monoclinic AsTeS₃ (P2₁/m, no. 11)
functional: r²SCAN+rVV10, with independent particles
optical constant k of the film at 193 nm: 1.69
index of refraction of the film at 193 nm: 1.63